First-principles data

r2SCAN meta-GGA gives Tl4Ca3Mn2S7 in #164 a volumetric mass density of 5.33 g/cm^3, a formation energy ΔE_cp relative to the most competing phases of 46 meV atom⁻¹ and an atomization energy per atom of 3.93 eV per atom.
r2SCAN+rVV10 predicts that monoclinic MoO2 in P21/c has a volumetric mass density of 6.51 g/cm^3, an atomization energy per atom of 6.06 eV per atom and a N(E_F) of 0.158 per eV per atom. In experiments on it, the density is 6.5 g/cm³ (monoclinic (distorted rutile)) and the cohesive energy is 6.03 eV per atom (atomization enthalpy at 298 K, from measured heats, thermochemical cycle).
DFT (PBEsol) predicts that Hf4SiGe3S4 in #121 has a volumetric mass density of 9.033 g/cm^3, an average nearest-neighbor distance ⟨d_NN⟩ of 2.608 Å, a lattice constant a of 5.043 Å, a cell length c of 15.73 Å, a mean nearest-neighbour (NN) distance of silicon for a coordination number of 8 of 2.655 Å and a mean nearest-neighbour (NN) distance of germanium for a coordination number of 8 of 2.662 Å.
r2SCAN meta-GGA predicts that Na3SrBiO5 in #2 has a volumetric mass density of 5.18 g/cm^3, a formation energy ΔE_cp relative to the most competing phases of 10 meV atom⁻¹ and an atomization energy per atom of 3.96 eV per atom.
r2SCAN+U gives Mg2NiIrO6 in #146 a volumetric mass density of 6.33 g/cm^3 and a formation energy ΔE_cp relative to the most competing phases of 49 meV atom⁻¹.
r2SCAN+U+rVV10 gives WNCl3 (tungsten nitride trichloride) in #102 a volumetric mass density of 4.50 g/cm^3 and a formation energy ΔE_cp relative to the most competing phases of 229 meV atom⁻¹.
r2SCAN meta-GGA gives VW3C4 in R3m a volumetric mass density of 13.37 g/cm^3, a formation energy ΔE_cp relative to the most competing phases of 52 meV atom⁻¹, an atomization energy per atom of 7.61 eV per atom and a N(E_F) of 0.23 per eV per atom.
r2SCAN meta-GGA gives MgCrO4 (magnesium chromate) in #63 a volumetric mass density of 3.22 g/cm^3, a formation energy ΔE_cp relative to the most competing phases of -82 meV atom⁻¹ and an atomization energy per atom of 5.04 eV per atom.